Simulation summary

[DFT (PBEsol)] rubidium lithium yttrium iodide (Rb2LiYI6) [Fm-3m]: mean atomic volume = 40.5 Å³/atom